Computed values

Q: What does r2SCAN+rVV10 give for C6H12O4S (P2_1)?
A: The computed smallest direct gap is 4.50 eV.

Task: estimate the GW (G0W0@r2SCAN) result for antifluorite Li2Te.
Answer: computed smallest direct gap 4.95 eV, quasiparticle renormalization factor Z at the VBM 0.79, Z(CBM) 0.82, computed band gap with SOC 3.92 eV and computed min. direct gap (incl. SOC) 4.69 eV

Task: estimate the DFT-HSE06 result for Tl3Mn2SnF9 (P-3m1).
Answer: computed smallest direct gap 3.34 eV and computed band gap with SOC 2.99 eV

Task: estimate the DFT-r2SCAN result for Ba2Sr3P3H (P63cm).
Answer: computed smallest direct gap 1.52 eV